* bismuth sulfide Bi2S3 (No. 12): r2SCAN+rVV10 (remark: elastically unstable) 11 component of the elastic stiffness tensor in Voigt notation 30.5 GPa, 12 component of the elastic stiffness tensor in Voigt notation 11.8 GPa, 13 component of the elastic stiffness tensor in Voigt notation 14.9 GPa, 22 component of the elastic stiffness tensor in Voigt notation 88.8 GPa, 23 component of the elastic stiffness tensor in Voigt notation 16.9 GPa, 33 component of the elastic stiffness tensor in Voigt notation 30.1 GPa
* K2AlP2S7 (C2/m): r2SCAN+rVV10 main component Vzz of the EFG tensor at K 0.51 ×10²¹ V/m², EFG asymmetry (K) 0.05, K quadrupolar coupling constant CQ (absolute value) 0.738 MHz, highest K NQR frequency 0.369 MHz, main component Vzz of the EFG tensor at Al -1.65 ×10²¹ V/m², EFG asymmetry (Al) 0.15
* Cs3At2Br (P-3m1): r2SCAN+rVV10 shortest Cs–Br bond length 3.65 Å, shortest Cs–At bond length 3.89 Å
* LiBiZnF6 (P-31c): r²SCAN Bi 6s electron count per atom (filled states) 1.9, band center ε_6s − E_VBM of occupied Bi states -7.42 eV, Bi 6p electron count per atom (filled states) 0.9, band center ε_6p − E_VBM of occupied Bi states -4.33 eV, Zn 3d electron count per atom (filled states) 10, band center ε_3d − E_VBM of occupied Zn states -3.36 eV